Calculated properties

Calculations on rhombohedral WMgC<sub>2</sub> (R-3m) with r2SCAN meta-GGA yield a theoretical density of 8.89 g/cc, an E<sub>coh</sub> per atom of 5.99 eV/atom and a D(E<sub>F</sub>) of 0.187 per eV per atom. Calculations on K4TeSe (P4/mmm) (on the lattice of Rb4TeSe) with PBEsol+D3(BJ)-ATM yield a lowest optical-branch frequency at the BZ center (negative for an imaginary mode) of 62.00 1/cm. Calculations on tetragonal Hf<sub>3</sub>SiO<sub>8</sub> (I-42m) with r2SCAN meta-GGA yield a conduction-band effective mass of 1.80 m_e. Calculations on Bi and Mn on each other's sites in Bi2MnTe4 (R-3m) (charge: 0) with r2SCAN+rVV10 yield a formation energy of a close antisite pair of 0.37 eV. With HSE06+BSE, we obtain for trigonal SnAgRbCl<sub>6</sub> (P312) (cell parameters taken from CsAgSnCl<sub>6</sub>) a binding energy E<sub>b</sub> of the lowest-energy direct exciton of 1.581 eV. Calculations on Sn3Si4Ge7 (R3) with r2SCANh yield a calculated maximum gap around the Fermi energy of 1.173 eV and a calculated E<sub>LUMO</sub> − E<sub>HOMO</sub> of 1.173 eV. With HSE06 hybrid DFT, we obtain for Nb5B2P (I4/mcm) a stiffness matrix element C33 of 459.2 GPa, a stiffness matrix element C44 of 195.1 GPa and a VRH Poisson's ratio of 0.210. With PET-MAD-S 1.6 (machine-learned potential), we obtain for Ca2GeS4 (P21/m) (+2.4% uniaxial strain along [001], other dimensions held) an elastic strain energy of 3.442 meV atom⁻¹ and a uniaxial stress σ (positive in tension) of 1.908 GPa. With r2SCAN and r2SCAN+rVV10, we obtain for cubic YbCsCl<sub>3</sub> (Pm-3m) an ε<sub>inf</sub> of 3.21, a vibrational part of the static dielectric constant of 5.96, a real part of the refractive index of 1.79, a Δn of 0.000, a reflectance in the transparent region below the gap of 0.081 and an α<sub>el</sub> of 15.6 Å³ per formula unit. With r2SCAN with HSE06 band edges, we obtain for Ge on As's site in CoAs2 (P21/c) (site 4e at 0.35 0.63 0.13, in the growth that favours it most) a formation energy at the VBM for charge state 0 of 0.58 eV and a formation energy at the VBM for charge state -1 of 0.59 eV. Calculations on fluorine incorporated on the oxygen sublattice (FO) in cubic In<sub>6</sub>PtGe<sub>2</sub>O<sub>9</sub> (Fm-3m) (on the 4b lattice site at 0.5, 0.5, 0.5) with r2SCAN with HSE06 band edges yield a trap level E<sub>t</sub> − E<sub>v</sub> (0/+) of 2.53 eV and a trap depth E<sub>c</sub> − E<sub>t</sub> (0/+) of 0.01 eV. With r2SCAN with HSE06 band edges, we obtain for hydrogen in an interstitial position (H<sub>i</sub>) in C-type lanthanum oxide (optimal growth conditions for forming the defect) (remark: further charges may be stable) a formation energy (E<sub>F</sub> = E<sub>g</sub>/2) of 0.55 eV. With r2SCAN+rVV10 with HSE06 band edges, we obtain for the Hf<sub>3</sub>Ge<sub>2</sub>(110)/CaF<sub>2</sub>(111) interface (remark: this method failed a lab check: a barrier's change between two metals on one substrate) a Schottky barrier to the conduction band of 2.23 eV and a Schottky barrier to the valence band of 7.26 eV. Calculations on hexagonal CoSi<sub>2</sub>Al<sub>6</sub> (P-62m) with DFT (PBEsol) yield a lowest optical-branch frequency at the BZ center (negative for an imaginary mode) of 152.6 1/cm, an e-ph resistivity at 300 K (I ∥ ab) of 17.95 micro-ohm cm, a ρ<sub>c</sub> (phonon-limited, 300 K) of 6.536 micro-ohm cm, an electron-phonon mass enhancement parameter λ of 0.272 and a mean free path l<sub>e</sub> of conduction electrons at 300 K of 16.15 nm. With r2SCAN meta-GGA, we obtain for monoclinic calcium sulfite (P2<sub>1</sub>/m) an elastic modulus c<sub>44</sub> of 16.1 GPa, an elastic modulus c<sub>55</sub> of 38.4 GPa, an elastic modulus c<sub>66</sub> of 35.5 GPa, an elastic modulus c<sub>15</sub> of 13.1 GPa, an elastic modulus c<sub>25</sub> of 4.9 GPa and an elastic modulus c<sub>35</sub> of 23.8 GPa. Calculations on monoclinic Ga<sub>2</sub>V<sub>3</sub>Nb (C2/m) with r2SCAN meta-GGA yield an Im ε<sub>inter</sub> at ħω = 0.5 eV of 74, an Im ε<sub>inter</sub> at ħω = 0.75 eV of 49, an Im ε<sub>inter</sub> at ħω = 1 eV of 43, an Im ε<sub>inter</sub> at ħω = 1.25 eV of 38, an Im ε<sub>inter</sub> at ħω = 1.5 eV of 30 and an Im ε<sub>inter</sub> at ħω = 2 eV of 25. With r2SCAN meta-GGA, we obtain for hexagonal Ni<sub>6</sub>NbZr (0001) (P-6m2) an adsorption energy of CO calculated with the r²SCAN functional of -1.887 eV. Calculations on rhombohedral Ga<sub>6</sub>InAs<sub>7</sub> (R3m) with DFT (PBEsol) yield a stiffness matrix element C44 of 34.76 GPa, a VRH Poisson's ratio of 0.252, an empirically estimated Vickers hardness of 5.919 GPa, a polycrystalline longitudinal elastic wave velocity v<sub>l</sub> of 4.701 km s⁻¹, a shear sound speed (polycrystalline) of 2.706 km s⁻¹ and a Debye temperature Θ<sub>D</sub> from the average sound velocity of 312.6 K. With DFT (PBEsol), we obtain for the (001) surface of Ca2MnN3 (P-1) (17.3 Å film) a workfunction of 3.01 eV. With r2SCAN meta-GGA, we obtain for Rb3Y2(BO3)3 (Pna21) an energy above the convex hull of 0.0 meV atom⁻¹, an E<sub>coh</sub> per atom of 6.09 eV/atom and a theoretical density of 3.98 g/cc. With r2SCAN+U, we obtain for triclinic V<sub>3</sub>ScSr<sub>8</sub>O<sub>16</sub> (P-1) (remark: the magnetic order is undecided) a total magnetic moment per atom of 0.07 μ_B/atom. Calculations on tetragonal RhAsO<sub>4</sub> (I4<sub>1</sub>md) with r2SCAN + spin-orbit coupling (remark: The undoped crystal's own electrons and holes change the coefficient by 10 μV/K or more up to 10¹⁹ per cm³ at 300 K, up to 10²⁰ at 600 K and up to 10²¹ at 900 K, and the second set's often at heavier doping and lower temperature too. Those values, of which some even have their sign reversed, hang on the gap, and on giving electrons and holes the same relaxation time. r2SCAN usually makes a gap too narrow. HSE06 gives these bands a gap of 1.50 eV) yield an intrinsic S<sub>aa</sub>(300 K) of -329 μV/K, an intrinsic S<sub>aa</sub>(600 K) of -212 μV/K, an intrinsic S<sub>aa</sub>(900 K) of -174 μV/K, an intrinsic Seebeck coefficient along the c axis at 300 K of -64 μV/K, an intrinsic Seebeck coefficient along the c axis at 600 K of -104 μV/K and an intrinsic Seebeck coefficient along the c axis at 900 K of -117 μV/K. With r2SCAN+U, we obtain for tetragonal NiAc<sub>2</sub>O<sub>4</sub> (I4/mmm) (evaluated at temperature T = 300 K) a κ<sub>lat</sub> of 3.1 W m-1 K-1, a k<sub>L</sub> (no isotope scattering) of 3.1 W m-1 K-1, a κ<sub>L</sub> at 100 nm grain size of 2.3 W m-1 K-1, a phonon thermal diffusivity of 1.3 mm²/s, a constant-volume volumetric heat capacity ρc_v of 2.44 MJ/(m³ K) and a heat-capacity-weighted anharmonic phonon linewidth as a percentage of frequency of 6.2. Calculations on holes in orthorhombic ReThB<sub>4</sub> (Cmmm) with r2SCAN + spin-orbit coupling (remark: The undoped crystal's own electrons and holes change the coefficient by 10 μV/K or more up to 10²¹ per cm³ at 300 K, up to 10²¹ at 600 K and up to 10²¹ at 900 K, and the second set's often at heavier doping and lower temperature too. Those values, of which some even have their sign reversed, hang on the overlap, and on giving electrons and holes the same relaxation time. r2SCAN can close a real gap. HSE06 gives these bands no gap) yield a 900 K Seebeck coefficient when doped to 1e+18 carriers per cubic centimeter of -13 μV/K, a 900 K Seebeck coefficient when doped to 1e+19 carriers per cubic centimeter of -13 μV/K, a 900 K Seebeck coefficient when doped to 1e+20 carriers per cubic centimeter of -13 μV/K and a 900 K Seebeck coefficient when doped to 1e+21 carriers per cubic centimeter of -14 μV/K. With r2SCAN+U, we obtain for monoclinic K<sub>4</sub>Cu<sub>3</sub>H<sub>2</sub>As<sub>4</sub>O<sub>16</sub> (P2<sub>1</sub>/c) an As 4s orbital occupancy per atom of 0.5, a VBM-referenced center of mass of the occupied As 4s partial DOS of -8.48 eV, an As 4p orbital occupancy per atom of 1.2, a VBM-referenced center of mass of the occupied As 4p partial DOS of -4.61 eV, an O 2p orbital occupancy per atom of 5.0 and a VBM-referenced center of mass of the occupied O 2p partial DOS of -2.45 eV. With r2SCAN+rVV10, we obtain for Ba5Ga4Se10 (Fmm2) an average volume per atom of 28.3 A^3/atom. Calculations on monoclinic PuBa<sub>2</sub>O<sub>5</sub> (C2/c) with r2SCAN+U yield an energy above the convex hull of 0.0 meV atom⁻¹ and a theoretical density of 6.91 g/cc. Calculations on orthorhombic SrN<sub>6</sub> (Fddd) with PET-OMat-S (machine-learned potential) yield an incompressibility of 36 GPa. In experiments on it, the bulk modulus is 26 GPa. With r2SCAN with HSE06 band edges, we obtain for interstitial lithium (Li<sub>i</sub>) in orthorhombic cesium lithium sulfate (Pnma) (remark: further charges may be stable; The perfect crystal gains by a distortion that a defect or a carrier set off in another calculation, so it is probably unstable at 0 K, and these numbers are for the undistorted form) an emission linewidth at 300 K for hole capture by the 0 charge state of 1.21 eV. Calculations on rhombohedral MoKCl<sub>6</sub> (R-3) with DFT (PBEsol) yield a total magnetic moment per atom of 0.12 μ_B/atom. With r2SCAN+rVV10, we obtain for the K2PtCl4(111)/K2PdCl4(111) interface a work of interfacial separation of 0.458 J/m2, a minimum interfacial distance of 3.18 angstrom and a dipole potential step across the interface of -0.142 eV. Calculations on orthorhombic thallium pentasulfide (P2<sub>1</sub>2<sub>1</sub>2<sub>1</sub>) with r2SCAN+rVV10 yield a theoretical density of 5.25 g/cc, an E<sub>hull</sub> (compound itself excluded from the hull) of -12 meV atom⁻¹ and an E<sub>coh</sub> per atom of 3.07 eV/atom. In experiments on it, the density is 5.19 g/cm³ (orthorhombic).